Simulation summary

LDA run on spinel Cr₂FeS₄ [Fd3̄m, No. 227] finished: unit-cell volume = 860.2 Å³, number of atoms in the cell = 56
r²SCAN run on B1 AlN finished: unit-cell volume = 65.84 Å³, number of atoms in the cell = 8, volume per atom = 8.230 Å³